Calculated properties

| crystal | space group | method | unit cell volume (Z = 4) [Å³] |
|---|---|---|---|
| LiZrPtIn | F-43m | GGA-PBE | 280.2 |